Calculated properties

| compound | space group | theory | result |
|---|---|---|---|
| BaN2 | C2/c | MACE-MPA-0 (machine-learned potential) | unit-cell volume (Z = 4) 241.5 Å³ |
| In3Ga27Rh2O48 | P1 | r2SCANh | cell volume (80 atoms) 857.6 Å³ |
| BaInPdCd | R3m | optB86b-vdW | conventional cell volume (hexagonal axes) 336.3 Å³; number of atoms in the cell 12; volume per atom 28.03 Å³ |
| Ta2Nb2CN3 | P3m1 | DFT (PBE) | unit cell volume (8 atoms) 88.67 Å³ |
| CuNbO3 | Cc | DFT (PBEsol) | unit cell volume (20 atoms) 215.8 Å³ |
| YTeO | Cmce | SevenNet-l3i5 (machine-learned potential) | unit cell volume (24 atoms) 508.9 Å³ |
| Ag2AlGaGeO6 | C2 | r2SCAN meta-GGA | unit cell volume 270.5 Å³; number of atoms in the cell 22 |
| BaPbHf2O6 | P4/mmm | PW91 | cell volume 145.3 Å³; number of atoms in the cell 10; volume per atom 14.53 Å³ |